{"compound": "LaYO2Br2", "space_group": "P4mm", "method": "r2SCAN+rVV10", "mean Bader effective charge QB of La [e]": 2.08, "mean Bader effective charge QB of Y [e]": 2.21, "mean Bader effective charge QB of O [e]": -1.38, "mean Bader effective charge QB of Br [e]": -0.76}
{"compound": "Y2Pd6Sb3", "space_group": "P-62m", "method": "DFT (r2SCAN)", "mean Bader effective charge QB of Y [e]": 1.78, "mean Bader effective charge QB of Pd [e]": -0.53, "mean Bader effective charge QB of Sb [e]": -0.13}
{"compound": "Ta3Ga2N", "space_group": "P4132", "method": "DFT (r2SCAN)", "mean Bader effective charge QB of Ta [e]": 0.91, "mean Bader effective charge QB of Ga [e]": -0.46, "mean Bader effective charge QB of N [e]": -1.80}
{"compound": "SrPdCuSn2", "space_group": "I-4m2", "method": "DFT (r2SCAN)", "mean Bader effective charge QB of Sr [e]": 1.42, "mean Bader effective charge QB of Pd [e]": -0.81, "mean Bader effective charge QB of Cu [e]": -0.27, "mean Bader effective charge QB of Sn [e]": -0.17}